dimagnesium carbide (Mg₂C) (space group Fm3̄m) was studied in r²SCAN, where its unit cell volume (Z = 4) equals 159.4 Å³.
Within MACE-MPA-0 (machine-learned potential), FeAlSc₆O₂ (space group Fm3̄m) is found to have a unit cell volume of 686.5 Å³, a number of atoms in the cell of 40 and a volume per atom of 17.16 Å³.
HgCd3SeTe3 (space group P3m1) was studied in r²SCAN, where its unit cell volume equals 269.5 Å³, its number of formula units Z equals 1 and its volume per atom equals 33.69 Å³.
Within r2SCAN+rVV10, mercury(II) tungstate (HgWO₄) (space group P2/c) is found to have a unit cell volume of 154.8 Å³ and a number of atoms in the cell of 12.